hexagonal Mg3Rh2PdIn3 (P-62m, #189) / DFT-r2SCAN / resistivity–mean free path product along the worst axis 17.7 ×10⁻¹⁶ Ω m²
tetragonal Hf4Rh5In (P4/mmm, #123) / DFT-r2SCAN / hyperbolic window width 0.00 eV / absorptive part ε2 of the interband dielectric function averaged from 800 to 2500 nm 24
orthorhombic Ba2InTeSe5 (Cmc21, #36) / r²SCAN+rVV10 / number of electrons in occupied 5p states per Ba atom 6.0 / occupied Ba 5p band centre relative to EF -13.32 eV / number of electrons in occupied 5s states per In atom 1.1 / occupied In 5s band centre relative to EF -6.61 eV / number of electrons in occupied 5p states per In atom 1.6 / number of electrons in occupied 5s states per Te atom 1.9
orthorhombic Mg2Ir3Zn3 (Amm2, #38) / DFT-r2SCAN / bulk modulus B0 157 GPa
orthorhombic MnSbO4 (Cmmm, #65) / r²SCAN + spin-orbit coupling / MAE/V 1.66 MJ/m³ / MCA energy 0.71 meV per magnetic atom
Sn2(BF4)F3 (Pnma) / r²SCAN+rVV10 / G 6.0 GPa / E 16.5 GPa / negative ratio of transverse to axial strain 0.37 / calculated density 4.15 g cm⁻³ / hydrostatic bulk modulus 19.2 GPa / A^U 4.2
trigonal KBiMgF6 (P-31c, #163) / DFT-r2SCAN / hull distance 101 meV per atom / atomization energy per atom 4.18 eV/atom / calculated density 4.14 g cm⁻³ / SOC-corrected formation energy -2.987 eV/atom
monoclinic Cu3(SeO3)2I2 (C2/m, #12) / r²SCAN+rVV10 / hull distance 13 meV per atom / atomization energy per atom 3.57 eV/atom / calculated density 4.81 g cm⁻³ / SOC-corrected formation energy -0.663 eV/atom
a-Sr0.2Ti0.2O0.6, H on the O site, ⟨…⟩ over sites / DFT-HSE06 (remark: this method missed its lab check; a learned potential made the glass) / vertical charge transition level above the VBM, charge 0 to +1 2.58 eV / vertical trap depth below the conduction band edge for q = 0 → +1 2.22 eV
KCuPuSe3 (Cmcm) / r²SCAN+rVV10 / hole effective mass along the c axis 1.1 mₑ / m*h,a 5.8 mₑ
Zn substituting for Al or Ga at the Al0.25Ga0.75N/GaN(0001) interface, 2.85 × 10¹⁴ atoms per square centimeter / DFT-HSE06 / bulk-to-interface segregation energy ΔE_seg (GaN bulk reference) 0.00 eV / bulk-to-interface segregation energy ΔE_seg (Al0.25Ga0.75N bulk reference) -0.05 eV / site-energy difference ΔE (Al0.25Ga0.75N interior − GaN interior) 0.05 eV
Ti8AlGe2 (C2/m) / DFT-r2SCAN / total magnetic moment per atom 0.0 μB/atom